DFT results

Task: estimate the r2SCAN result for Zr2TaZn (P4/mmm).
Answer: density of states at the Fermi level with spin-orbit coupling 1.03 per eV per atom and SOC-corrected cohesive energy 5.10 eV atom⁻¹

Q: What does r2SCAN give for La2ZrO5 (P21/c)?
A: The net magnetic moment μ is 0.00 μB/atom.

Task: estimate the r2SCAN result for BaSr<sub>3</sub>O<sub>4</sub> (Pm-3m).
Answer: theoretical smallest direct gap 2.932 eV

Task: estimate the PBEsol result for MgZnTl<sub>2</sub>F<sub>6</sub> (Fm-3m).
Answer: formation energy -2.44 eV atom⁻¹

Q: What does diffusion Monte Carlo on cohesion (with LDA's fixed nodes) give for lithium iodide (P6<sub>3</sub>/mmc)?
A: The cohesive energy E<sub>coh</sub> from diffusion quantum Monte Carlo is 2.90 eV atom⁻¹.
In experiments on LiI (Fm-3m), the cohesive energy is 128 kcal/mol (six-coordinate structure).

Task: estimate the r2SCAN+rVV10 result for NaGdSe2 (R-3m).
Answer: bulk modulus B 43 GPa

Q: What does r2SCAN give for SrAs<sub>2</sub>O<sub>6</sub> (P6<sub>3</sub>/mcm)?
A: The bulk modulus B is 125 GPa.

Q: What does r2SCAN give for Ni<sub>3</sub>Ge<sub>2</sub> (Pnma)?
A: The density ρ is 8.54 g/cm³, the energy above the convex hull of competing phases is -2 meV atom⁻¹, the atomization energy per atom is 4.61 eV atom⁻¹ and the density of states at the Fermi level is 0.56 per eV per atom.

Q: What does r2SCAN+U give for Ba4AgCuO6 (Cmcm)?
A: The formation energy is -2.19 eV atom⁻¹.

Task: estimate the r2SCAN result for a S substitutional on Ti (STi) in a-Ti<sub>33.33</sub>O<sub>66.67</sub> (mean over sites, Fermi level at the valence band's top, against orthorhombic S8 and ω-Ti) (remark: the same calculation in HSE06 failed its lab check; a learned potential made the glass).
Answer: formation energy in charge state +2 2.58 eV, formation energy in charge state +1 5.40 eV, formation energy in charge state 0 7.03 eV and formation energy in charge state -1 10.03 eV

Q: What does WC give for Cu<sub>2</sub>In (Cmcm)?
A: The theoretical E<sub>gap</sub> is 0.00 eV.

Q: What does r2SCAN give for TiSnS<sub>2</sub> (P6<sub>3</sub>/mmc)?
A: The principal component of the electric field gradient at the titanium site is -3.41 ×10²¹ V/m², the asymmetry parameter η of the Ti EFG tensor is 0.00, the magnitude of the Ti quadrupole coupling constant is 20.4 MHz, the Ti NQR frequency ν<sub>NQR</sub> (highest line) is 4.37 MHz, the principal component of the electric field gradient at the tin site is 12.1 ×10²¹ V/m² and the asymmetry parameter η of the Sn EFG tensor is 0.00.